Compound; Space group; Case; Method; Result
Pd5CdAs; P4/mmm; -; r2SCAN meta-GGA; "free-carrier plasma energy without interband screening 4.85 eV; minimum principal-axis bare plasma energy ħω_p,min 4.70 eV; −ε′/ε″ (633 nm) 0.23; solar absorptivity of the opaque material 38 %; fraction of daylight transmitted by a 10-nm-thick film 22 %; width of the energy range where the principal components of Re ε differ in sign 0.00 eV"
CaCoNiSi2(101) surface; I-4m2; Ni-terminated, with Si beneath; r2SCAN meta-GGA; work function Φ 5.0 eV
LiRaCuF6; P312; -; r2SCAN meta-GGA; Cu spin moment magnitude (with SOC) 1.21 Bohr magnetons
β-AgVO3; Cm; -; TASK; excess of the minimum direct energy gap over Eg (DFT, TASK functional) 0.01 eV
Sr2CaAu; Pnma; -; r2SCAN meta-GGA; DOS at EF with SOC 0.88 per eV per atom
C3H8NO5P; P21/c; -; r2SCAN+rVV10; "electron effective mass mn* (density of states) 11 mₑ; effective conduction band density of states (300 K) 9.8e+20 cm⁻³; CB1–CB2 separation 0.00 eV; mh* 15 mₑ; mh* (DOS) 11 mₑ; NV (300 K) 9.1e+20 cm⁻³"
SrBi3; Pm-3m; -; r2SCAN meta-GGA; formation energy from the elements -0.5 eV atom⁻¹
Pd2PtAu; P4/mmm; on the lattice of Pd2CoAu; GGA-PBEsol; min. optical phonon freq. at Γ (imag. as negative) 94.02 cm-1